DFT results

Calculations on the (100) face of Sc₃Hf₂Si₄ [P4₁2₁2, tetragonal] (top layer Si, then a half-occupied layer of Sc₂Hf₂ and ScHfSi) with r²SCAN yield an out-of-plane displacement of outer silicon atoms (positive away from the slab centre) of -0.07 angstrom. With r²SCAN, we obtain for the (101) face of ThCo₂Sn₂ [P4/nmm, tetragonal] (top layer Th, then CoSn) an out-of-plane displacement of outer thorium atoms (positive away from the slab centre) of -0.39 angstrom.